First-principles data

r2SCAN meta-GGA predicts that the (0 1 1) face of orthorhombic Mn3B4 in Immm, no. 71 (half a plane of Mn termination above Mn and B) has a γ_surf of 2.84 J/m^2. r2SCAN meta-GGA predicts that the (1 0 2) face of tetragonal NiNb4Ge in P4/mcc, no. 124 (spin polarization neglected) has a γ_surf of 2.46 J/m^2. r²SCAN+rVV10 predicts that the (101) surface of Li5MgSbSe2 in Imm2 has a γ_surf of 0.47 J/m^2. r²SCAN+U predicts that the (0 0 1) face of monoclinic Ni15MgSi8O32 in C2/m, no. 12 has a γ_surf of 1.87 J/m^2. r2SCAN meta-GGA predicts that the (1 2 -1) face of monoclinic YLiSiO4 in P21/c, no. 14 has a γ_surf of 0.95 J/m^2. r2SCAN meta-GGA predicts that the (1 1 0) face of cubic AlSc3B in Pm-3m, no. 221 has a γ_surf of 1.52 J/m^2. r2SCAN meta-GGA predicts that the (10-10) surface of MgBe25Te26 in P3 has a γ_surf of 0.39 J/m^2. r2SCAN meta-GGA predicts that the (1 1 0) face of tetragonal Lu2BC2 in I4/mmm, no. 139 has a γ_surf of 1.34 J/m^2.